Crystal; Space group; Method; Mean linear thermal expansion coefficient at 300 K (full QHA, PBEsol) [×10⁻⁶ K⁻¹]; PBEsol percentage of the other modes' thermal expansion cancelled at 300 K by phonons that stiffen on expansion [%]
LuNi₂Pb; Fm-3m; PBEsol; 20.6; 0.0
Mo₄PdP₅; P6₃/mmc; PBEsol; 6.6; 0.0